DFT results

Crystal	Symmetry	Case	Theory	Result
Cu3Ti(PO4)4	Pm	-	HSE06	size of the largest magnetic moment inside any copper atomic sphere 0.76 μ_B
Cd3ZnO4	Pmn21	Li on Zn's site, in the growth that favours it most	r2SCAN with HSE06 band edges	ΔH_f (E_F = E_VBM + E_g/2) 1.56 eV
Au1 K2 O2 Rb1	Pnnm	-	r2SCAN	elastic constant C11 35.1 GPa; elastic constant C12 22.2 GPa; elastic constant C13 20.4 GPa; elastic constant C22 28.2 GPa; elastic constant C23 19.9 GPa; elastic constant C33 49.8 GPa
Pt4 Sb4 Ti1 Zr2	I-42m	-	HSE06	ion-clamped dielectric constant 15.6; optical index n 3.94; optical anisotropy Δn 0.088; below-gap reflectance 0.355; α_e 49.1 Å³ per formula unit